Calculated properties

CoFeCaGe2 (I-4m2) by r2SCAN => distance to the convex hull 100 meV/atom, atomisation energy per atom 4.17 eV atom⁻¹, D(EF) 0.49 per eV per atom, band-structure Sommerfeld coefficient γ_band 5.80 mJ/(mol K²), volumetric mass density 5.94 g/cc
MoSi3C4 (Amm2), at 6 GPa by PBEsol+DMFT => electronic specific-heat coefficient γ 6.872 mJ/(mol K²)
Ca2Pt4Ge3Bi (P-4m2) by r2SCAN => distance to the convex hull 88 meV/atom, atomisation energy per atom 4.79 eV atom⁻¹, D(EF) 0.45 per eV per atom, band-structure Sommerfeld coefficient γ_band 10.5 mJ/(mol K²), volumetric mass density 10.55 g/cc, formation energy with SOC -0.671 eV atom⁻¹
BiZn6Ag6 (Immm) by r2SCAN => distance to the convex hull 31 meV/atom, atomisation energy per atom 2.19 eV atom⁻¹, D(EF) 0.26 per eV per atom, band-structure Sommerfeld coefficient γ_band 7.9 mJ/(mol K²), volumetric mass density 9.48 g/cc, formation energy with SOC -0.007 eV atom⁻¹
AuPd2Sb (P4/mmm) by r2SCAN => distance to the convex hull 106 meV/atom, atomisation energy per atom 3.77 eV atom⁻¹, D(EF) 0.36 per eV per atom, band-structure Sommerfeld coefficient γ_band 3.44 mJ/(mol K²), volumetric mass density 12.62 g/cc, formation energy with SOC -0.219 eV atom⁻¹
Cu4AgCo2Ru (R-3m) by PBEsol+DMFT => electronic specific-heat coefficient γ 99.28 mJ/(mol K²)
Al2IrMn2B2 (Cmmm), with the lattice vectors of Mn2CoAl2B2 by PBEsol+DMFT => electronic specific-heat coefficient γ 19.880 mJ/(mol K²)
UAuBaTe3 (Cmcm) by r2SCAN+rVV10 => distance to the convex hull 23 meV/atom, atomisation energy per atom 4.46 eV atom⁻¹, D(EF) 0.04 per eV per atom, band-structure Sommerfeld coefficient γ_band 0.60 mJ/(mol K²), volumetric mass density 8.10 g/cc, formation energy with SOC -1.173 eV atom⁻¹
KDyS2 (R-3m) by r2SCAN+rVV10 => 50 K vibrational entropy 12.8 J/(mol K), 100 K vibrational entropy 43.2 J/(mol K), 200 K vibrational entropy 95.6 J/(mol K), 298 K vibrational entropy 131.6 J/(mol K), 600 K vibrational entropy 198.8 J/(mol K), 1000 K vibrational entropy 249.2 J/(mol K)
Ga4BaC5 (P2_1/m) by PET-MAD, harmonic, on a structure that the potential relaxed and DFT didn't => first phononic band gap edge ratio from a machine-learned interatomic potential (upper/lower, 1 when there is no gap) 1, zero-point energy from a machine-learned potential 93.7 meV/atom, harmonic lattice entropy at 298 K from ML force field phonons 241 J/(mol K)
BiIn2Te3 (Immm) by r2SCAN+rVV10 => distance to the convex hull 59 meV/atom, atomisation energy per atom 2.87 eV atom⁻¹, D(EF) 0.46 per eV per atom, band-structure Sommerfeld coefficient γ_band 6.54 mJ/(mol K²), volumetric mass density 7.23 g/cc, formation energy with SOC -0.299 eV atom⁻¹
Ca2Pt4SnSi3 (P-4m2) by r2SCAN => distance to the convex hull 45 meV/atom, atomisation energy per atom 5.34 eV atom⁻¹, D(EF) 0.37 per eV per atom, band-structure Sommerfeld coefficient γ_band 8.7 mJ/(mol K²), volumetric mass density 9.55 g/cc, formation energy with SOC -0.908 eV atom⁻¹
CSi5 (Imm2) by PET-OMAD-S (machine-learned potential) => lowest q = 0 optical phonon frequency ν_opt (minus sign if imaginary) 138.8 1/cm, coefficient of linear expansion at 300 K averaged over the three principal axes 2.711 10⁻⁶/K, Grüneisen coefficient at a temperature of 300 K 0.484, Cp(300 K) 111.48 J/(mol K), entropy at 298.15 K 102.90 J/(mol K)
La5ZnSn3 (P63/mcm) by r2SCAN => distance to the convex hull 38 meV/atom, atomisation energy per atom 4.19 eV atom⁻¹, D(EF) 0.73 per eV per atom, band-structure Sommerfeld coefficient γ_band 15.57 mJ/(mol K²), volumetric mass density 6.52 g/cc, formation energy with SOC -0.764 eV atom⁻¹
NiAl3 by r2SCAN => ΔV/V on formation from the elements -1.68 %, formation energy relative to the pure elements -159.6 kJ/mol, energy above competing phases -4.8 kJ/mol, modulus of elasticity 187 GPa, B 125 GPa, shear modulus G 75 GPa
Mg14ZnAlO16 (Pmmm) by r2SCAN => distance to the convex hull 110 meV/atom, atomisation energy per atom 5.14 eV atom⁻¹, D(EF) 0.019 per eV per atom, band-structure Sommerfeld coefficient γ_band 1.6 mJ/(mol K²), volumetric mass density 3.78 g/cc